At the r2SCAN+rVV10 level, BaCdCl4 (barium cadmium chloride) (space group P4/nbm, no. 125) shows a distance to the convex hull of 32 meV/atom, a cohesive energy (E_coh) of 3.66 eV atom⁻¹ and a ρ_calc of 3.73 g/cm3. According to r²SCAN, La5AgS8 (lanthanum silver sulfide) (space group I-4, no. 82) has a distance to the convex hull of 28 meV/atom, a cohesive energy (E_coh) of 5.54 eV atom⁻¹ and a ρ_calc of 5.28 g/cm3. According to r²SCAN, CaCuF4 (space group Cmc21) has a distance to the convex hull of 92 meV/atom, a cohesive energy (E_coh) of 4.55 eV atom⁻¹ and a ρ_calc of 3.87 g/cm3. According to r2SCAN+rVV10, AgGaPoSe (space group I212121) has a distance to the convex hull of 63 meV/atom, a cohesive energy (E_coh) of 3.12 eV atom⁻¹, a ρ_calc of 6.83 g/cm3 and a formation energy per atom including spin-orbit coupling of -0.238 eV atom⁻¹. At the r2SCAN+U level, Ag2MnF6 (space group P42/mnm) shows a distance to the convex hull of 0.0 meV/atom and a ρ_calc of 4.86 g/cm3. According to r²SCAN, CsCuH2 (cesium copper hydride) (space group R-3m, no. 166) has a distance to the convex hull of 81 meV/atom, a cohesive energy (E_coh) of 2.44 eV atom⁻¹ and a ρ_calc of 4.50 g/cm3. At the r2SCAN+rVV10 level, Ba2Mg2Bi3 (space group C2/m) shows a distance to the convex hull of 3 meV/atom, a cohesive energy (E_coh) of 3.13 eV atom⁻¹, a ρ_calc of 6.30 g/cm3 and a formation energy per atom including spin-orbit coupling of -0.863 eV atom⁻¹. At the r2SCAN+rVV10 level, C11H13N2O5PZn (space group P21, no. 4) shows a distance to the convex hull of 164 meV/atom, a cohesive energy (E_coh) of 4.88 eV atom⁻¹ and a ρ_calc of 1.84 g/cm3. At the r2SCAN+rVV10 level, Sr4BiAsI2 (space group P2/m, no. 10) shows a distance to the convex hull of 20 meV/atom, a cohesive energy (E_coh) of 3.61 eV atom⁻¹, a ρ_calc of 4.87 g/cm3 and a formation energy per atom including spin-orbit coupling of -1.562 eV atom⁻¹. According to r2SCAN+rVV10, Tb2SnI2 (terbium tin iodide) (space group R-3m, no. 166) (remark: 4f levels left out) has a distance to the convex hull of 0.0 meV/atom, a ρ_calc of 6.55 g/cm3 and a formation energy per atom including spin-orbit coupling of -1.307 eV atom⁻¹. At the r2SCAN+rVV10 level, RbPdHBr6 (space group P-1, no. 2) shows a distance to the convex hull of 56 meV/atom, a cohesive energy (E_coh) of 2.49 eV atom⁻¹ and a ρ_calc of 4.22 g/cm3. At the r2SCAN+rVV10 level, CaLa2Te4 (calcium lanthanum telluride) (space group Cmcm, no. 63) shows a distance to the convex hull of 111 meV/atom, a cohesive energy (E_coh) of 4.74 eV atom⁻¹, a ρ_calc of 5.33 g/cm3 and a formation energy per atom including spin-orbit coupling of -1.780 eV atom⁻¹. At the r2SCAN+rVV10 level, HfSnBr6 (space group P-31c) shows a distance to the convex hull of 0.0 meV/atom, a cohesive energy (E_coh) of 3.68 eV atom⁻¹, a ρ_calc of 4.83 g/cm3 and a formation energy per atom including spin-orbit coupling of -1.291 eV atom⁻¹. At the r²SCAN level, ZrZnPN (space group R-3m, no. 166) shows a distance to the convex hull of 25 meV/atom, a cohesive energy (E_coh) of 4.93 eV atom⁻¹ and a ρ_calc of 5.53 g/cm3. According to r2SCAN+U, CaFe2SnO6 (space group R3) has a distance to the convex hull of 44 meV/atom, a ρ_calc of 5.29 g/cm3 and a formation energy per atom including spin-orbit coupling of -2.099 eV atom⁻¹. According to r2SCAN+rVV10, Rb3Dy2TmS6 (rubidium dysprosium thulium sulfide) (space group C2/m, no. 12) (remark: 4f levels left out) has a distance to the convex hull of 0.0 meV/atom and a ρ_calc of 4.91 g/cm3. According to r2SCAN+rVV10, C24H10Cr2F4O10P2 (space group P-1, no. 2) has a distance to the convex hull of 521 meV/atom, a cohesive energy (E_coh) of 5.38 eV atom⁻¹ and a ρ_calc of 1.81 g/cm3. According to r2SCAN+rVV10, NpH3CPO5 (space group P-1, no. 2) has a distance to the convex hull of 210 meV/atom, a cohesive energy (E_coh) of 5.22 eV atom⁻¹, a ρ_calc of 4.21 g/cm3 and a formation energy per atom including spin-orbit coupling of -1.826 eV atom⁻¹. According to r2SCAN+U, InTiF6 (indium titanium fluoride) (space group P-1, no. 2) has a distance to the convex hull of 4 meV/atom and a ρ_calc of 4.06 g/cm3. At the r²SCAN level, SrTiH5 (strontium titanium hydride) (space group Pnma, no. 62) shows a distance to the convex hull of 0.0 meV/atom, a cohesive energy (E_coh) of 3.14 eV atom⁻¹ and a ρ_calc of 3.13 g/cm3. According to r²SCAN, MgTiN2 (magnesium titanium nitride) (space group R-3m, no. 166) has a distance to the convex hull of 0.0 meV/atom, a cohesive energy (E_coh) of 5.56 eV atom⁻¹ and a ρ_calc of 4.26 g/cm3. According to r2SCAN+rVV10, Cs2CuI2Br4 (space group I4/mmm, no. 139) has a distance to the convex hull of 45 meV/atom, a cohesive energy (E_coh) of 2.66 eV atom⁻¹, a ρ_calc of 4.70 g/cm3 and a formation energy per atom including spin-orbit coupling of -1.046 eV atom⁻¹. According to r²SCAN, Li4Ba3P4 (space group Immm) has a distance to the convex hull of 0.0 meV/atom, a cohesive energy (E_coh) of 3.42 eV atom⁻¹ and a ρ_calc of 3.76 g/cm3. At the r2SCAN+U+rVV10 level, K2FeSnCl6 (space group P-1) shows a distance to the convex hull of 46 meV/atom, a ρ_calc of 2.86 g/cm3 and a formation energy per atom including spin-orbit coupling of -1.587 eV atom⁻¹. According to r²SCAN, YAg2SbS4 (space group P2/m) has a distance to the convex hull of 53 meV/atom, a cohesive energy (E_coh) of 3.89 eV atom⁻¹, a ρ_calc of 5.39 g/cm3 and a formation energy per atom including spin-orbit coupling of -0.856 eV atom⁻¹. According to r²SCAN, Ca2InRh3O8 (calcium indium rhodium oxide) (space group R3m, no. 160) has a distance to the convex hull of 114 meV/atom, a cohesive energy (E_coh) of 4.96 eV atom⁻¹ and a ρ_calc of 5.88 g/cm3. At the r2SCAN+rVV10 level, C12H32CuF2N4O4 (space group P-1) shows a distance to the convex hull of 94 meV/atom, a cohesive energy (E_coh) of 4.17 eV atom⁻¹ and a ρ_calc of 1.58 g/cm3. According to r2SCAN+rVV10, Tl2AgMgBr5 (space group Cmc21) has a distance to the convex hull of 35 meV/atom, a cohesive energy (E_coh) of 2.97 eV atom⁻¹, a ρ_calc of 5.96 g/cm3 and a formation energy per atom including spin-orbit coupling of -1.028 eV atom⁻¹. According to r2SCAN+rVV10, C10H8N8 (space group P-1, no. 2) has a distance to the convex hull of 288 meV/atom, a cohesive energy (E_coh) of 5.05 eV atom⁻¹ and a ρ_calc of 1.67 g/cm3. According to r²SCAN, K3ReH6 (space group Fm-3m) has a distance to the convex hull of 160 meV/atom, a cohesive energy (E_coh) of 2.55 eV atom⁻¹, a ρ_calc of 3.30 g/cm3 and a formation energy per atom including spin-orbit coupling of -0.131 eV atom⁻¹. According to r2SCAN+rVV10, LiUBr6 (space group C2/c) has a distance to the convex hull of 0.0 meV/atom, a cohesive energy (E_coh) of 3.59 eV atom⁻¹, a ρ_calc of 4.84 g/cm3 and a formation energy per atom including spin-orbit coupling of -1.536 eV atom⁻¹. At the r²SCAN level, argentic fluoride (space group Cmce, no. 64) shows a distance to the convex hull of 0.0 meV/atom, a cohesive energy (E_coh) of 2.87 eV atom⁻¹ and a ρ_calc of 5.79 g/cm3. Experimentally, AgF2 (orthorhombic, Pbca) has a density of 5.942 g/cm³.